Calculated properties

crystal & symmetry & case & method & B$_{0}$ [GPa] \\
\hline
Sc$_{5}$Sb$_{2}$ & Cmcm & - & DFT-r2SCAN & 73 \\
Ta$_{2}$Nb$_{5}$Pt & I4/mmm & - & DFT-r2SCAN & 203 \\
Rb$_{2}$KAu$_{3}$Bi$_{2}$ & R$\bar{3}$m & - & DFT-r2SCAN & 18 \\
Sr$_{2}$RhRuO$_{6}$ & R$\bar{3}$ & - & DFT-r2SCAN & 180 \\
Pd4Zn2InSn & P4/mmm & - & DFT-PBEsol & 152 \\
Na$_{2}$ThSb$_{2}$ & P$\bar{3}$m1 & - & PET-OMat-S (machine-learned potential) & 34 \\
Zr$_{4}$Co$_{2}$In$_{5}$ & P2/m & - & DFT-r2SCAN & 100 \\
AlB$_{3}$N$_{3}$P & R3m & - & DFT-HSE06 & 238 \\
FeIr$_{3}$ & Pm$\bar{3}$m & with the lattice vectors of UIr$_{3}$ & DFT-HSE06 & 144 \\
CaMnF$_{6}$ & P312 & - & DFT-PBEsol & 44 \\
ordered Sr$_{0.75}$Ca$_{0.25}$Mg$_{2}$ & R3m & - & DFT-r2SCAN & 28 \\
ordered Ba$_{0.5}$Ca$_{1.5}$Ge & Pmc2$_{1}$ & - & DFT-r2SCAN & 34 \\
CaLaZnNbO6 & Pc & no spin & DFT-r2SCAN & 159 \\
CdAlAsS & R3m & - & DFT-PBEsol & 67 \\
Pt3Pd4 & R3 & on the lattice of Pt3Ni4 & DFT-r2SCAN & 484 \\
GaBPAs & Pmm2 & - & PET-MAD-S 1.6 (machine-learned potential) & 104 \\